BaIrSi (space group Cmce, orthorhombic)
functional: r2SCAN
unit cell volume (24 atoms): 632.6 Å³

LaNiCd (space group Cmcm, orthorhombic)
functional: r2SCAN
cell volume V: 269.3 Å³
number of formula units Z: 4

MoPd12In3 (space group P4/mmm, tetragonal)
functional: r2SCAN
unit cell volume (16 atoms): 251.0 Å³

full-Heusler Fe2NbGa (space group Fm-3m, cubic)
functional: PBE
cell volume (16 atoms): 207.0 Å³

Sr3ZnMg3Si2 (space group P-62m, hexagonal)
functional: PBEsol
cell volume V: 227.5 Å³
number of formula units Z: 1

CdHg3Zn2S6 (space group P3m1, trigonal)
functional: SevenNet-l3i5 (machine-learned potential)
conventional cell volume (12 atoms): 295.1 Å³

Li5MoNAs2 (space group P4/mmm, tetragonal)
functional: MACE-MPA-0 (machine-learned potential)
cell volume (9 atoms): 125.2 Å³

Sb2O3 (space group Fd-3m)
functional: r2SCAN
unit cell volume (Z = 16): 1444 Å³

MgSnO3 (space group Cmcm, orthorhombic)
functional: mBEEF
unit cell volume (Z = 4): 217.2 Å³

GeBiSbSe4 (space group Cm, monoclinic)
functional: rev-vdW-DF2
cell volume V: 746.5 Å³
number of atoms in the cell: 28

Sc2CuAl8 (space group P4/mmm)
functional: r2SCAN
unit cell volume (11 atoms): 184.0 Å³

2H-BaMnO3 (space group P63/mmc, hexagonal)
functional: r2SCAN
unit cell volume (Z = 2): 135.8 Å³

K2CdSnS4 (space group I-4, tetragonal)
functional: optB88-vdW
unit-cell volume: 462.8 Å³
number of formula units Z: 2
volume per atom: 28.92 Å³

BiSb2Te3 (space group P-3m1, trigonal)
functional: rev-vdW-DF2
unit cell volume: 399.2 Å³
number of formula units Z: 2
volume per atom: 33.27 Å³

HfGeTe3 (space group Pnma, orthorhombic)
functional: r2SCAN+rVV10
unit cell volume: 634.2 Å³
number of atoms in the cell: 20

Pb3As4 (space group P-43m, cubic)
functional: PBEsol
unit cell volume (Z = 1): 200.4 Å³